First-principles data

According to HSE, Al₂CdO₄ (Imma) ((001) in-plane biaxial strain of +3%) has a d_max from Al to its first coordination shell of 2.104 Å and a (001) out-of-plane strain of -2.631 %. At the r²SCAN level, In₄Al₂Ba₃ (C2/m) (at p = 3 GPa) shows a d_max from Al to its first coordination shell of 3.051 Å and a ΔV/V of -7.161 %. According to r²SCAN, AlTaSi (P2₁/m) ((010) in-plane biaxial strain of +0.75%) has a d_max from Al to its first coordination shell of 3.181 Å and a (010) out-of-plane strain of -0.629 %. At the r²SCAN level, AlWO₄ (Cmmm) ((010) in-plane biaxial strain of +2.4%) shows a d_max from Al to its first coordination shell of 1.953 Å and a (010) out-of-plane strain of -1.316 %.